[DFT-LDA] Sn3CuTi5 (#193): cell volume V (18 atoms) = 302.4 Å³, volume per atom = 16.80 Å³
[r2SCAN+U] Mn4SiO10 (P42/mnm): cell volume V (30 atoms) = 268.2 Å³, volume per atom = 8.940 Å³
[GGA-PBEsol] ZnCdS2 (#156): cell volume V = 87.70 Å³, number of atoms in the cell = 4, volume per atom = 21.92 Å³
[DFT-LDA] SnSi13 (R3): cell volume V (hexagonal axes, 42 atoms) = 853.8 Å³
[SevenNet-0 (machine-learned potential)] PbCsI3 (#140): cell volume V = 1023 Å³, number of atoms in the cell = 20, volume per atom = 51.17 Å³
[optPBE-vdW] Ga2Al2AsSb3 (P3m1): cell volume V = 231.4 Å³, number of formula units Z = 1
[GGA-PBE] 3C-SiC (#216): cell volume V (Z = 4) = 83.95 Å³
[GGA-PBE] Pb2HfTiO6 (P4/mmm): cell volume V (10 atoms) = 134.6 Å³